Computed values

r²SCAN shifted to the HSE06 gap predicts that RbNTeO3F4 (P-1) has a refractive index extrapolated to infinite wavelength of 1.61, an electronic contribution to the dielectric constant of 2.58, an index of refraction at 589 nm of 1.63, an optical birefringence (λ → ∞) of 0.117, a birefringence (λ = 589 nm) of 0.129 and a νd of 40. r²SCAN+rVV10 shifted to the HSE06 gap gives ZnMnCr4Te8 (F-43m) a refractive index extrapolated to infinite wavelength of 3.45, an electronic contribution to the dielectric constant of 11.9, an index of refraction at 589 nm of 3.84, a direct absorption onset at α = 1 μm⁻¹ of 1.31 eV, a calculated absorption edge offset above Eg of 0.97 eV and a direct absorption onset at α = 10 μm⁻¹ of 1.54 eV. r²SCAN shifted to the HSE06 gap gives Na2Zn3(SeO3)4 (C2/c) a refractive index extrapolated to infinite wavelength of 1.79, an electronic contribution to the dielectric constant of 3.21, an index of refraction at 589 nm of 1.82, an optical birefringence (λ → ∞) of 0.090, a birefringence (λ = 589 nm) of 0.096 and a νd of 37. r²SCAN shifted to the HSE06 gap predicts that Li4MgSeO6 (C2) has a refractive index extrapolated to infinite wavelength of 1.77, an electronic contribution to the dielectric constant of 3.12, an index of refraction at 589 nm of 1.79, an optical birefringence (λ → ∞) of 0.006, a birefringence (λ = 589 nm) of 0.007 and a νd of 48. r²SCAN+U shifted to the HSE06 gap predicts that Mn2CrTaO6 (R3) has a refractive index extrapolated to infinite wavelength of 2.17, an electronic contribution to the dielectric constant of 4.71, an index of refraction at 589 nm of 2.24, an optical birefringence (λ → ∞) of 0.014, a birefringence (λ = 589 nm) of 0.012 and a νd of 24. r²SCAN shifted to the HSE06 gap predicts that YZr3F15 (P-1) has a refractive index extrapolated to infinite wavelength of 1.55, an electronic contribution to the dielectric constant of 2.40, an index of refraction at 589 nm of 1.56, an optical birefringence (λ → ∞) of 0.017, a birefringence (λ = 589 nm) of 0.017 and a νd of 78. r²SCAN+U+rVV10 shifted to the HSE06 gap gives MgV2Cl6 (C2/m) a refractive index extrapolated to infinite wavelength of 1.81, an electronic contribution to the dielectric constant of 3.27, an index of refraction at 589 nm of 1.84, an optical birefringence (λ → ∞) of 0.059, a birefringence (λ = 589 nm) of 0.066 and a νd of 43. r²SCAN+rVV10 shifted to the HSE06 gap predicts that ThHSI (R3m) has a refractive index extrapolated to infinite wavelength of 2.39, an electronic contribution to the dielectric constant of 5.72, an index of refraction at 589 nm of 2.50, an optical birefringence (λ → ∞) of 0.104, a birefringence (λ = 589 nm) of 0.121 and a νd of 17. r²SCAN shifted to the HSE06 gap gives Rb2ZrF6 (Cmcm) a refractive index extrapolated to infinite wavelength of 1.51, an electronic contribution to the dielectric constant of 2.29, an index of refraction at 589 nm of 1.52, an optical birefringence (λ → ∞) of 0.019, a birefringence (λ = 589 nm) of 0.020 and a νd of 90. r²SCAN shifted to the HSE06 gap + SOC gives BaPb2Se3 (Immm) a refractive index extrapolated to infinite wavelength of 3.38, an electronic contribution to the dielectric constant of 11.4, an index of refraction at 589 nm of 4.14, an optical birefringence (λ → ∞) of 0.319, a birefringence (λ = 589 nm) of 0.380 and a direct absorption onset at α = 1 μm⁻¹ of 1.34 eV. r²SCAN shifted to the HSE06 gap gives CuV2O6 (C2/c) a refractive index extrapolated to infinite wavelength of 2.10, an electronic contribution to the dielectric constant of 4.40, an index of refraction at 589 nm of 2.17, an optical birefringence (λ → ∞) of 0.184, a birefringence (λ = 589 nm) of 0.205 and a νd of 22. r²SCAN shifted to the HSE06 gap predicts that Sr4Zr4O11 (Pm) has a refractive index extrapolated to infinite wavelength of 2.38, an electronic contribution to the dielectric constant of 5.69, an index of refraction at 589 nm of 2.16, an optical birefringence (λ → ∞) of 0.091, a birefringence (λ = 589 nm) of 0.535 and a direct absorption onset at α = 1 μm⁻¹ of 0.85 eV.